Calculated properties

Y4ZnIn3 [P4/mmm] | r2SCAN meta-GGA | single-crystal elastic constant C11 90.3 GPa | single-crystal elastic constant C12 46.9 GPa | single-crystal elastic constant C13 53.4 GPa | single-crystal elastic constant C33 86.0 GPa | single-crystal elastic constant C44 52.8 GPa | single-crystal elastic constant C66 54.2 GPa
CoGeTeO₆ [P3̄1c, #163] | r2SCAN+U | single-crystal elastic constant C11 339 GPa | single-crystal elastic constant C12 158 GPa | single-crystal elastic constant C13 76.2 GPa | single-crystal elastic constant C33 186 GPa | single-crystal elastic constant C44 56.6 GPa | single-crystal elastic constant C15 -6.8 GPa
intermetallic Sc₄Pt₅Ag [P4/mmm, #123] | r2SCAN meta-GGA | single-crystal elastic constant C11 205 GPa | single-crystal elastic constant C12 154 GPa | single-crystal elastic constant C13 107 GPa | single-crystal elastic constant C33 247 GPa | single-crystal elastic constant C44 59.1 GPa | single-crystal elastic constant C66 81.1 GPa
intermetallic Co₆CuGa₅ [Immm, #71] | r2SCAN meta-GGA | single-crystal elastic constant C44 127 GPa | single-crystal elastic constant C55 63.6 GPa | single-crystal elastic constant C66 131 GPa
intermetallic AgZn₄Ga [C2/m, #12] | r2SCAN meta-GGA | single-crystal elastic constant C46 -2.6 GPa
Sr2CaLaTe4 [P2/m] | r2SCAN+rVV10 | single-crystal elastic constant C46 15.2 GPa
heptascandium decachloride [C2/m, #12] | r2SCAN meta-GGA | single-crystal elastic constant C46 -1.9 GPa
C17H17NO [P21] | r2SCAN+rVV10 | single-crystal elastic constant C46 1.9 GPa
10H-SiC [P3m1] | r2SCAN meta-GGA | single-crystal elastic constant C11 524 GPa | single-crystal elastic constant C12 110 GPa | single-crystal elastic constant C13 51.4 GPa | single-crystal elastic constant C33 575 GPa | single-crystal elastic constant C44 174 GPa | single-crystal elastic constant C14 -0.1 GPa
intermetallic NiPt₅ [C2/m, #12] | r2SCAN meta-GGA | single-crystal elastic constant C44 75.4 GPa | single-crystal elastic constant C55 78.3 GPa | single-crystal elastic constant C66 77.2 GPa | single-crystal elastic constant C15 19.2 GPa | single-crystal elastic constant C25 -21.5 GPa | single-crystal elastic constant C35 -4.4 GPa
Y₄SiPTe₂ [P2/m, #10] | r2SCAN+rVV10 | single-crystal elastic constant C11 135 GPa | single-crystal elastic constant C12 35.8 GPa | single-crystal elastic constant C13 48.1 GPa | single-crystal elastic constant C22 135 GPa | single-crystal elastic constant C23 49.3 GPa | single-crystal elastic constant C33 120 GPa
Hf2V3Pt [R-3m] | r2SCAN meta-GGA | single-crystal elastic constant C11 278 GPa | single-crystal elastic constant C12 130 GPa | single-crystal elastic constant C13 139 GPa | single-crystal elastic constant C33 332 GPa | single-crystal elastic constant C44 91.3 GPa | single-crystal elastic constant C14 9.5 GPa
lanthanum magnesium germanide LaMg₅Ge₂ [Immm, #71] | r2SCAN meta-GGA | single-crystal elastic constant C44 36.7 GPa | single-crystal elastic constant C55 55.3 GPa | single-crystal elastic constant C66 19.4 GPa
intermetallic Ba₂AgGa [R3m, #160] | r2SCAN+rVV10 | single-crystal elastic constant C11 41.4 GPa | single-crystal elastic constant C12 13.7 GPa | single-crystal elastic constant C13 8.2 GPa | single-crystal elastic constant C33 12.3 GPa | single-crystal elastic constant C44 2.4 GPa | single-crystal elastic constant C14 1.3 GPa
Ba2LaBiO6 [C2/m] | r2SCAN meta-GGA | single-crystal elastic constant C11 189 GPa | single-crystal elastic constant C12 64.2 GPa | single-crystal elastic constant C13 89.9 GPa | single-crystal elastic constant C22 181 GPa | single-crystal elastic constant C23 89.3 GPa | single-crystal elastic constant C33 182 GPa
intermetallic La₂PtAu₃Ga₄ [P4̄m2, #115] | r2SCAN meta-GGA | single-crystal elastic constant C11 157 GPa | single-crystal elastic constant C12 62.7 GPa | single-crystal elastic constant C13 93.8 GPa | single-crystal elastic constant C33 141 GPa | single-crystal elastic constant C44 35.5 GPa | single-crystal elastic constant C66 20.8 GPa